First-principles data

Crystal; Symmetry; Functional; Effective valence band density of states (300 K) [per cm³]; Separation of the two highest valence bands in the VBM spin channel [eV]; Energy spacing ΔE between the α- and β-spin valence-band tops [eV]
scheelite-type NaGdW₂O₈; I4̄, No. 82; r2SCAN; 2.8e+20; 0.00; 0.03